Task: estimate the r2SCAN result for the (101) surface of CaGa4 (space group I4/mmm) (ending in half a plane of Ca over Ga).
Answer: average surface stress (fxx + fyy)/2 (positive in tension) 1.0 N/m

Q: What does r2SCAN give for the (010) facet of orthorhombic Sc3Si5 (space group Fdd2, no. 43) (a half layer of ScSi termination above Si)?
A: The average surface stress (fxx + fyy)/2 (positive in tension) is 1.1 N/m.

Task: estimate the r2SCAN result for the (100) facet of tetragonal Ag2Eu3 (space group P4/mbm, no. 127) (a half layer of Eu termination above Ag).
Answer: average surface stress (fxx + fyy)/2 (positive in tension) 0.4 N/m

Q: What does r2SCAN give for the (101) facet of tetragonal C4NbZr4 (space group I4/m, no. 87) (Zr termination above C, Zr and C)?
A: The average surface stress (fxx + fyy)/2 (positive in tension) is 0.7 N/m.

Q: What does r2SCAN give for the (010) surface of RbCuUS3 (space group Cmcm) (ending in Rb over 2 S)?
A: The average surface stress (fxx + fyy)/2 (positive in tension) is -0.1 N/m.

Q: What does r²SCAN+rVV10 give for the (100) surface of La5Si2Bi2 (space group Cmce) (ending in Bi over 2 La)?
A: The average surface stress (fxx + fyy)/2 (positive in tension) is 0.4 N/m.